{"formula": "RhPtNi2", "sg": "I-4m2", "xc": "DFT-PBEsol", "unit cell volume [Å³]": 99.34, "number of atoms in the cell": 8}
{"formula": "Hf2Ag", "sg": "Fmmm", "xc": "DFT-PBEsol", "unit cell volume [Å³]": 237.9, "number of atoms in the cell": 12}
{"formula": "Zr-Re-Ni compound Zr2ReNi", "sg": "Fm-3m, No. 225", "xc": "r²SCAN+rVV10", "unit cell volume (Z = 4) [Å³]": 273.3, "volume per atom [Å³]": 17.08}
{"formula": "HZn2PSe5", "sg": "P-1, No. 2", "xc": "DFT-PBEsol", "unit cell volume (Z = 2) [Å³]": 423.2}
{"formula": "Zn5CuSiO8", "sg": "Immm", "xc": "DFT-PBEsol", "unit cell volume [Å³]": 301.2, "number of formula units Z": 2, "volume per atom [Å³]": 10.04}
{"formula": "Bi2O2S", "sg": "P-3m1, No. 164", "xc": "r²SCAN+D4", "unit cell volume [Å³]": 91.55, "number of atoms in the cell": 5, "volume per atom [Å³]": 18.31}
{"formula": "Hf4Nb4TlSi8Sb4Te4", "sg": "Cmmm, No. 65", "xc": "r²SCAN+rVV10", "unit cell volume [Å³]": 1063, "number of atoms in the cell": 50}
{"formula": "MgAlInGeO6", "sg": "R3", "xc": "DFT (r2SCAN)", "unit cell volume (hexagonal axes, Z = 3) [Å³]": 303.4}
{"formula": "rhombohedral Bi2Te3", "sg": "R-3m, No. 166", "xc": "optB86b-vdW", "unit cell volume (hexagonal axes, 15 atoms) [Å³]": 521.1}
{"formula": "c-BAs", "xc": "DFT (LDA)", "unit cell volume [Å³]": 105.8, "number of atoms in the cell": 8, "volume per atom [Å³]": 13.23}
{"formula": "Na2Y4SnSe2S6", "sg": "C2/m, No. 12", "xc": "DFT (r2SCAN)", "unit cell volume [Å³]": 747.6, "number of atoms in the cell": 30}
{"formula": "Sc3Si5", "sg": "P-62m", "xc": "PET-OMAD-S (machine-learned potential)", "unit cell volume [Å³]": 130.9, "number of atoms in the cell": 8, "volume per atom [Å³]": 16.37}